Calculated properties

We ran r2SCAN with HSE06 band edges on an Er-on-K antisite defect (Er_K) in rhombohedral K₄Er₃ScO₈ (R-3m) (position 3a, x/a = 0, y/b = 0, z/c = 0) (remark: further charges may be stable; 4f levels left out) and found that its transition level above valence band (+2/+1) is 4.35 eV and its transition level below conduction band (+2/+1) is 1.15 eV.